Computed values

HSE06 gives rhombohedral MnTeF2 (space group #166) a highest Mn on-site moment magnitude within atom-centered spheres of 4.27 Bohr magnetons.